formula & symmetry & case & functional & result \\
\hline
EuClF & P4/nmm, #129 & Mössbauer hyperfine parameters of 151Eu & r²SCAN & Eu Mössbauer isomer shift with respect to EuF3 -14.6 mm/s; europium nuclear quadrupole coupling e²Qq 1.14 mm/s; electric field gradient (EFG) V_zz at europium nuclei 0.91 ×10²¹ V/m²; Eu quadrupolar asymmetry parameter η_Q 0.00 \\
EuRuRhGe2 (europium ruthenium rhodium germanide) & I-4m2, #119 & Mössbauer hyperfine parameters of 151Eu & r²SCAN & Eu Mössbauer isomer shift with respect to EuF3 -7.8 mm/s; europium nuclear quadrupole coupling e²Qq -18.11 mm/s; electric field gradient (EFG) V_zz at europium nuclei -14.4 ×10²¹ V/m²; Eu quadrupolar asymmetry parameter η_Q 0.00 \\
Eu2VMoO6 (europium vanadium molybdenum oxide) & P-1, #2 & Mössbauer hyperfine parameters of 151Eu & r²SCAN & Eu Mössbauer isomer shift with respect to EuF3 -8.4 mm/s \\